DFT results

## Ba3Ir4Ga4 (space group I-43m)
r2SCAN results
modulus of rigidity (G): 34.7 GPa
modulus of elasticity: 93.0 GPa
negative ratio of transverse to axial strain: 0.34
ρ_calc: 9.86 g/cm3
bulk modulus (K): 96.4 GPa
A_U: 0.00

## Ag9Ga2Sn (space group P4/mmm)
r2SCAN results
modulus of rigidity (G): 22.8 GPa
modulus of elasticity: 63.2 GPa
negative ratio of transverse to axial strain: 0.39
ρ_calc: 9.67 g/cm3
bulk modulus (K): 93.9 GPa
A_U: 1.6

## GaPSe2S2 (space group C2)
r²SCAN+rVV10 results
modulus of rigidity (G): 18.3 GPa
modulus of elasticity: 45.1 GPa
negative ratio of transverse to axial strain: 0.23
ρ_calc: 3.73 g/cm3
bulk modulus (K): 26.2 GPa
A_U: 2.6

## B2 VRu
r2SCAN results
modulus of rigidity (G): 99.7 GPa
modulus of elasticity: 264 GPa
negative ratio of transverse to axial strain: 0.32
ρ_calc: 9.38 g/cm3
bulk modulus (K): 250 GPa
A_U: 0.01